At the r2SCAN meta-GGA level, GaCuSeS [Cc] shows a volume of the unit cell (16 atoms) of 322.1 Å³.

According to MACE-MPA-0 (machine-learned potential), TaMoO4 [P21/c] (remark: doubtful: it relaxed to a cell whose proportions differ from the given one's by over 8%) has a volume of the unit cell (Z = 2) of 149.5 Å³.

At the r2SCAN meta-GGA level, InYN2 [P4/mmm] shows a volume of the unit cell (Z = 1) of 55.14 Å³ and a volume per atom of 13.78 Å³.

At the r2SCAN meta-GGA level, AlZnBO4 [Pnma] shows a volume of the unit cell (Z = 4) of 245.6 Å³.

According to DFT (PBE), ordered Ba0.5Ca0.5F2 [R-3m] has a volume of the unit cell (hexagonal axes, 18 atoms) of 309.9 Å³.

According to PET-OMAD-S+D3(BJ) (machine-learned potential), TeCrO6 [Pm] has a volume of the unit cell of 115.5 Å³ and a number of atoms in the cell of 8.

At the PET-OMat-S (machine-learned potential) level, iron(II,III) oxide [Fd-3m] (remark: not the ground state) shows a volume of the unit cell of 639.9 Å³ and a number of atoms in the cell of 56.

At the r2SCAN meta-GGA level, In2Ag2Te3Se [Pc] shows a volume of the unit cell (16 atoms) of 520.4 Å³.

According to r2SCAN meta-GGA, Ti4HfN4 [I4/m] has a volume of the unit cell (Z = 2) of 197.1 Å³.

At the PET-OMat-S (machine-learned potential) level, WSi2 [Fddd] shows a volume of the unit cell of 755.7 Å³ and a number of formula units Z of 16.

At the r2SCAN meta-GGA level, Pd4P [Pm] shows a volume of the unit cell (15 atoms) of 222.4 Å³.

According to DFT (PBEsol), NiCoAg10 [I4/mmm] has a volume of the unit cell of 375.4 Å³ and a number of formula units Z of 2.

At the HISS level, Cu4Ni [C2/m] shows a volume of the unit cell (10 atoms) of 115.4 Å³.

According to DFT (PBEsol), rocksalt strontium selenide [Fm-3m] has a volume of the unit cell of 237.8 Å³ and a number of formula units Z of 4.

At the HSEsol level, YSb2 [P4/nmm] shows a volume of the unit cell of 159.1 Å³ and a number of formula units Z of 2.

At the MACE-MPA-0 (machine-learned potential) level, HfGeTi2O8 [P2] shows a volume of the unit cell (Z = 1) of 145.9 Å³.

According to r2SCAN meta-GGA, SrCaMgPSb [Cmc21] has a volume of the unit cell of 573.5 Å³ and a number of atoms in the cell of 20.

According to r2SCAN meta-GGA, tin thiohypodiphosphate [Pc] has a volume of the unit cell (Z = 2) of 492.4 Å³.

According to HSE06 hybrid DFT, rutile tin dioxide has a volume of the unit cell of 72.12 Å³ and a number of atoms in the cell of 6.

At the HSE06 hybrid DFT level, NbTa2AsB2 [Amm2] shows a volume of the unit cell (12 atoms) of 168.6 Å³.

According to PET-OMat-S (machine-learned potential), Ga4BAs5 [R3m] has a volume of the unit cell (hexagonal axes) of 653.4 Å³ and a number of formula units Z of 3.

At the DFT-LDA level, TiAl [P-6m2] shows a volume of the unit cell of 31.31 Å³ and a number of atoms in the cell of 2.

According to SevenNet-l3i5 (machine-learned potential), ZnMgTe2 [P3m1] has a volume of the unit cell of 513.9 Å³ and a number of formula units Z of 4.

According to DFT (PBE), Sr3P4 [Fdd2] has a volume of the unit cell (Z = 8) of 1488 Å³.